BaMgSi (space group P4/nmm); r²SCAN, with independent particles; film's extinction coefficient k at 193 nm: 1.82; film's refractive index n at 193 nm: 0.72
Tl₃DyY₂Se₆ (space group C2/m); r²SCAN+rVV10 (remark: 4f levels left out); energy above hull: 0.0 meV/atom; density: 6.93 g/cm³; formation energy with spin-orbit coupling: -1.576 eV/atom
Co₂NbGa (space group P4/mmm), (111)-oriented surface; r²SCAN; adsorption energy of whole N2 in r2SCAN: -0.68 eV
zinc-blende BN, Fe interstitial migration, 2+ charge state; HSE (remark: At the highest saddle the closed shell isn't the lowest electronic state); migration barrier (in all three dimensions): 3.70 eV